{"formula": "Nb5Mo", "sg": "Cmmm", "xc": "r²SCAN", "volume of the unit cell (Z = 2) [Å³]": 210.6}
{"formula": "NiAuO2(NO3)", "sg": "Cmme", "xc": "r2SCAN+rVV10", "unit cell volume [Å³]": 396.2, "number of atoms in the cell": 32}
{"formula": "Ag2HgGeTe4", "sg": "I-42m", "xc": "PET-OMat-S (machine-learned potential)", "volume of the unit cell (Z = 2) [Å³]": 533.0}
{"formula": "LaInSiO5", "sg": "C2/c", "xc": "HSE06", "unit cell volume (Z = 4) [Å³]": 422.7}